{"compound": "monoclinic Gd2O11Te4", "space_group": "C2/c", "method": "r²SCAN", "computed band gap [eV]": 3.81}
{"compound": "ZnAl2Te2Se2", "space_group": "C2", "method": "r²SCAN", "VBM shift per unit temperature at 300 K excluding lattice expansion [meV/K]": 0.32, "zero-point shift ΔE_VBM without lattice expansion [meV]": 55, "fixed-lattice ΔE_VBM(300 K) [meV]": 124}
{"compound": "hexagonal Ge3Ni5", "space_group": "P-62m", "method": "r²SCAN", "formation energy [eV/atom]": -0.23}
{"compound": "hexagonal CaRh6SiSn3", "space_group": "P-6m2", "method": "r²SCAN", "modulus of rigidity [GPa]": 68.3, "Young's modulus [GPa]": 180, "Poisson ratio": 0.32, "density ρ [g/cm3]": 9.18, "bulk modulus [GPa]": 162, "universal elastic anisotropy index": 0.32}
{"compound": "orthorhombic Al2AsGeK", "space_group": "Pnma", "method": "r2SCAN+rVV10", "density ρ [g/cm3]": 3.43, "energy relative to competing phases [meV/atom]": 33, "atomization energy per atom [eV/atom]": 3.51}
{"compound": "cubic BaBe13", "space_group": "Fm-3c", "method": "GGA-PBEsol", "net magnetic moment μ [μ_B/atom]": 0.00}
{"compound": "A15-type GeV3", "system": "phosphorus dissolved at low concentration", "method": "r²SCAN", "remark": "it replaces Ge", "E_sol at the solubility limit [eV]": 0.09, "volume change [Å³ per solute atom]": -4.4}
{"compound": "H-type La2Si2O7", "space_group": "P-1", "system": "Al on Si's site, site 2i at 0.16 0.19 0.41", "method": "r2SCAN with HSE06 band edges", "N_unpaired (q = +1)": 0.00, "N_unpaired (q = 0)": 1, "N_unpaired (q = -1)": 0.00}
{"compound": "Sr6ZrO8", "space_group": "Fm-3m", "system": "electrons", "method": "r2SCAN + SOC", "thermopower S with 1e+18 carriers/cm³ at 600 K [uV/K]": -642, "thermopower S with 1e+19 carriers/cm³ at 600 K [uV/K]": -445, "thermopower S with 1e+20 carriers/cm³ at 600 K [uV/K]": -259, "thermopower S with 1e+21 carriers/cm³ at 600 K [uV/K]": -102}
{"compound": "tetragonal AuNiPt2", "space_group": "P4/mmm", "method": "r²SCAN", "μ_0M_s [T]": 0.33, "degree of spin polarisation at the Fermi energy [%]": -44}
{"compound": "monoclinic B2O5Sr2", "space_group": "P21/c", "method": "r²SCAN", "highest longitudinal-optic (LO) polar mode frequency [cm^-1]": 1491}
{"compound": "triclinic B4Bi2CaO10", "space_group": "P-1", "system": "conduction-band electrons", "method": "HSE06 + SOC", "thermopower S with 1e+18 carriers/cm³ at 600 K [uV/K]": -705, "thermopower S with 1e+19 carriers/cm³ at 600 K [uV/K]": -506, "thermopower S with 1e+20 carriers/cm³ at 600 K [uV/K]": -308, "thermopower S with 1e+21 carriers/cm³ at 600 K [uV/K]": -104}